First-principles data

r²SCAN predicts that Y$_3$O (P6$_3$22, no. 182) has a C$_{11}$ of 124 GPa, a C$_{12}$ of 53.3 GPa, a C$_{13}$ of 31.8 GPa, a C$_{33}$ of 141 GPa and a C$_{44}$ of 38.5 GPa. r²SCAN gives Pt$_2$P (Cmc2$_1$, no. 36) a C$_{44}$ of 28.5 GPa, a C$_{55}$ of 58.3 GPa and a C$_{66}$ of 70.0 GPa. r²SCAN+U predicts that MnSiF6 (R-3) has a C$_{11}$ of 57.0 GPa, a C$_{12}$ of -11.5 GPa, a C$_{13}$ of 25.3 GPa, a C$_{33}$ of 85.8 GPa, a C$_{44}$ of 48.3 GPa and a C$_{14}$ of -23.0 GPa. r²SCAN predicts that Zn$_5$Ni$_2$ (P4/mbm, no. 127) has a C$_{11}$ of 221 GPa, a C$_{12}$ of 95.0 GPa, a C$_{13}$ of 58.0 GPa, a C$_{33}$ of 275 GPa, a C$_{44}$ of 22.4 GPa and a C$_{66}$ of 51.1 GPa.